DFT results

Crystal & Symmetry & System & Functional & Remark & Result \\
\hline
21R-carborundum & - & Li$_{\mathrm{i}}$ defect & r²SCAN with HSE06 band edges & - & transition level ε(+/0) measured from the VBM 2.67 eV; transition level ε(+/0) measured down from the CBM 0.07 eV \\
amorphous MgAl2O4 & - & B on Al's site, mean over sites & hybrid DFT (HSE06) & this method failed its lab check; a learned potential made the glass; often metastable; the carrier often lies away from the defect & transition level ε(0/-) measured from the VBM 5.50 eV; transition level ε(0/-) measured down from the CBM -0.32 eV \\
indium(III) nitride & - & Sn$_{\mathrm{In}}$ defect & r²SCAN with HSE06 band edges & further charges may be stable; Its formation energy is below zero at every Fermi level, so either the crystal takes up this defect in bulk, or a competing phase that would limit it isn't listed & transition level ε(+/0) measured from the VBM 0.67 eV; transition level ε(+/0) measured down from the CBM 0.00 eV \\
dolomite calcium magnesium dicarbonate & - & Li$_{\mathrm{Mg}}$ defect & hybrid DFT (HSE06) & further charges may be stable & transition level ε(0/-) measured from the VBM 0.76 eV; transition level ε(0/-) measured down from the CBM 6.45 eV \\
cubic potassium cesium antimonide & - & Sr$_{\mathrm{K}}$ defect & r²SCAN+rVV10 with HSE06 band edges & further charges may be stable & transition level ε(+/0) measured from the VBM 1.76 eV; transition level ε(+/0) measured down from the CBM 0.01 eV \\
amorphous La2Hf2O7 & - & H on O's site, mean over sites & DFT (r2SCAN) & the same calculation in HSE06 failed its lab check; a learned potential made the glass & transition level ε(+/0) measured from the VBM 3.66 eV; transition level ε(0/-) measured from the VBM 3.67 eV; transition level ε(+/-) measured from the VBM 3.67 eV \\
Sr$_2$GaNbO$_6$ (strontium gallium niobium oxide) & #87 & V$_{\mathrm{O}}$ defect, site 4e at 0 0 0.25 & r²SCAN with HSE06 band edges & further charges may be stable & transition level ε(2+/0) measured from the VBM 3.49 eV; transition level ε(2+/0) measured down from the CBM 1.47 eV; transition level ε(0/-) measured from the VBM 4.16 eV; transition level ε(0/-) measured down from the CBM 0.79 eV; transition level ε(-/2-) measured from the VBM 4.47 eV; transition level ε(-/2-) measured down from the CBM 0.48 eV \\
Ti$_3$O$_3$N$_2$ & #8 & Mn$_{\mathrm{Ti}}$ defect, site 2a at 0.73 0 0.89 & hybrid DFT (HSE06) & - & transition level ε(0/-) measured from the VBM 1.92 eV; transition level ε(0/-) measured down from the CBM 1.05 eV \\
ZnTe & F-43m & interstitial Mo & r²SCAN+rVV10 with HSE06 band edges & - & transition level ε(3+/2+) measured from the VBM 0.15 eV; transition level ε(3+/2+) measured down from the CBM 2.17 eV; transition level ε(2+/+) measured from the VBM 0.69 eV; transition level ε(2+/+) measured down from the CBM 1.63 eV; transition level ε(+/0) measured from the VBM 1.29 eV; transition level ε(+/0) measured down from the CBM 1.03 eV \\
alpha-Al2O3 & R-3c & Ge on Al's site next to Ge on Al's site & PBE0 & - & transition level ε(2+/0) measured from the VBM 5.44 eV; transition level ε(0/2-) measured from the VBM 6.44 eV \\
LaSb3Te6 & P21/m & interstitial La & hybrid DFT (HSE06) & - & transition level ε(3+/+) measured from the VBM 0.44 eV; transition level ε(3+/+) measured down from the CBM 0.39 eV \\
Al4SnSe7 & Pc & Se on Al's site, site 2a at 0 0.06 0 & r²SCAN+rVV10 with HSE06 band edges & - & transition level ε(-/3-) measured from the VBM 2.07 eV; transition level ε(-/3-) measured down from the CBM 1.14 eV \\